Crystal; Symmetry; Functional; Result
CrRh5; Cmmm; r2SCAN meta-GGA; "magnetisation 0.13 T; spin polarisation at Fermi level 25 %"
TaCo2Rh; P4/mmm; r2SCAN meta-GGA; "magnetisation 0.41 T; spin polarisation at Fermi level -87 %"
TiNbVW; F-43m; r2SCAN meta-GGA; "magnetisation 0.45 T; spin polarisation at Fermi level -28 %"
TlV2(P2O7)2; P-1; r²SCAN+U; magnetisation 0.13 T
K2EuBr4; Pbam; r²SCAN+rVV10; magnetisation 0.33 T
EuTe; Pm-3m; r²SCAN+rVV10; "magnetisation 1.31 T; spin polarisation at Fermi level 100 %"
Ra4GdMn3O12; R-3m; r²SCAN+U; "magnetisation 0.60 T; spin polarisation at Fermi level 93 %"
La6Fe2Zn; Immm; r2SCAN meta-GGA; "magnetisation 0.007 T; spin polarisation at Fermi level 6 %"
Sc6CuIn2; P-62m; r2SCAN meta-GGA; "magnetisation 0.23 T; spin polarisation at Fermi level 64 %"
ScCoSn2; Cmcm; r2SCAN meta-GGA; "magnetisation 0.061 T; spin polarisation at Fermi level 30 %"
FeCo6Zn; P-6m2; r2SCAN meta-GGA; "magnetisation 1.73 T; spin polarisation at Fermi level -68 %"
Fe2Rh; P4/mmm; r2SCAN meta-GGA; "magnetisation 2.13 T; spin polarisation at Fermi level -39 %"